First-principles data

With r²SCAN-L, we obtain for GeSi₇ (space group C2/m) an electronic density of states near the Fermi level (within about 0.4 eV) of 0.461 states/eV per atom.

Calculations on the neutral tellurium vacancy in HfPTe (space group C2/m) (30-atom cell) with DFT-r2SCAN yield an electronic density of states near the Fermi level (within about 0.4 eV) of 0.180 states/eV per atom.

Calculations on Al₂NiIr₂MnHf₂ (space group P-4m2) with DFT-PBEsol yield an electronic density of states near the Fermi level (within about 0.4 eV) of 0.558 states/eV per atom.

As measured, Au4Mn (I4/m) has an ordered moment of 4.15 μB (for Mn). Calculations on Au₄Mn (space group C2/m) with optB88-vdW (remark: not the ground state) yield an electronic density of states near the Fermi level (within about 0.4 eV) of 0.404 states/eV per atom and a largest single-site spin moment (m_max) of 3.868 μB.

Calculations on Ni₃CoBaO₈ (space group R-3m) (on the lattice of CaCoNi3O8) with DFT-HSE06 yield an electronic density of states near the Fermi level (within about 0.4 eV) of 0.199 states/eV per atom, a spin polarisation in the vicinity of the Fermi level of 100 % and a largest single-site spin moment (m_max) of 0.458 μB.

Calculations on TiRhCoCd (space group F-43m) with DFT-PBEsol yield an electronic density of states near the Fermi level (within about 0.4 eV) of 0.468 states/eV per atom.

Calculations on In₂Sc₆CN (space group P4/mmm) (1 + 1 superlattice) with SCAN yield an electronic density of states near the Fermi level (within about 0.4 eV) of 0.364 states/eV per atom.

With HSE03+SOC, we obtain for the neutral tantalum vacancy (11-fold site) in Al₃Ta₅ (space group Fmmm) (32-atom cell) an electronic density of states near the Fermi level (within about 0.4 eV) of 0.442 states/eV per atom.

With r²SCAN+D3(BJ), we obtain for the neutral scandium vacancy in InSc₂MgN (space group P4/mmm) (30-atom cell) an electronic density of states near the Fermi level (within about 0.4 eV) of 0.316 states/eV per atom.

Calculations on Al₂CoMn₂Fe (space group I4/mmm) with PBEsol+SOC yield an electronic density of states near the Fermi level (within about 0.4 eV) of 1.011 states/eV per atom, a largest single-site spin moment (m_max) of 2.690 μB and a maximum absolute local orbital moment of 0.080 μB.

Calculations on GaZnNi₂Pd₂Hf₂ (space group P-4m2) (1 + 1 superlattice) with DFT-HSE06 yield an electronic density of states near the Fermi level (within about 0.4 eV) of 0.415 states/eV per atom.

With r²SCAN+SOC, we obtain for ZnCu₂AuY₄ (space group R-3m) an electronic density of states near the Fermi level (within about 0.4 eV) of 0.633 states/eV per atom.

Calculations on tin substituting for silicon (6-fold site) in Zr₁₀Si₇ (space group P-31m) (1 in 21) with DFT-r2SCAN yield an electronic density of states near the Fermi level (within about 0.4 eV) of 0.575 states/eV per atom.

With HSEsol, we obtain for copper substituting for gold (next to 6 Al) in Al₅Au₅Sr₂ (space group Pmmm) (1 in 10) an electronic density of states near the Fermi level (within about 0.4 eV) of 0.306 states/eV per atom.

Calculations on Rh₄LaSr₂Sb₃ (space group P-4m2) with DFT-HSE06 yield an electronic density of states near the Fermi level (within about 0.4 eV) of 0.486 states/eV per atom.

With r²SCAN+SOC, we obtain for germanium substituting for carbon in rock-salt TiC (1 in 27) an electronic density of states near the Fermi level (within about 0.4 eV) of 0.152 states/eV per atom.

Calculations on AlZnIr₂ (space group I4/mmm) with N12 yield an electronic density of states near the Fermi level (within about 0.4 eV) of 0.311 states/eV per atom.

With DFT-PBEsol, we obtain for cadmium substituting for palladium in C11b PdTi₂ (1 in 9) an electronic density of states near the Fermi level (within about 0.4 eV) of 0.792 states/eV per atom.

With r²SCAN+rVV10, we obtain for a neutral Cu vacancy in TiCo4Cu (space group F-43m) (24-atom cell) (remark: doubtful) an electronic density of states near the Fermi level (within about 0.4 eV) of 0.880 states/eV per atom, a spin polarisation in the vicinity of the Fermi level of -55.33 %, a total magnetic moment per cell of 22 μB and a largest single-site spin moment (m_max) of 1.768 μB.

Calculations on phosphorus substituting for tellurium (site 1 of 2) in BiSc₅Te₄ (space group C2/m) (1 in 12) with DFT-HSE06 yield an electronic density of states near the Fermi level (within about 0.4 eV) of 0.436 states/eV per atom.

Calculations on SrIrGe3 (space group Fmm2) with DFT-r2SCAN yield an electronic density of states near the Fermi level (within about 0.4 eV) of 0.356 states/eV per atom.

Calculations on Ti5ReMo2 (space group Pmm2) with DFT-r2SCAN yield an electronic density of states near the Fermi level (within about 0.4 eV) of 1.284 states/eV per atom, a polycrystalline shear modulus in the Voigt-Reuss-Hill approximation of 49.86 GPa, a polycrystalline Young's modulus (Hill) of 135.4 GPa, a mixing enthalpy with respect to Pmm2 Ti₅Mo₃ and Pmm2 Ti₅Re₃ of 0.893 meV atom⁻¹, a Poisson's ratio (Voigt–Reuss–Hill average) of 0.358 and an aggregate compressional wave velocity V_P of 5.322 km s⁻¹.

Calculations on nitrogen substituting for oxygen in NbLaPO (space group P4/nmm) (1 in 8) with DFT-HSE06 yield an electronic density of states near the Fermi level (within about 0.4 eV) of 0.307 states/eV per atom.

Calculations on the neutral sulfur vacancy (site 4 of 4) in Nb₂ZrHfS₈ (space group C2/m) (24-atom cell) with vdW-DF yield an electronic density of states near the Fermi level (within about 0.4 eV) of 0.565 states/eV per atom.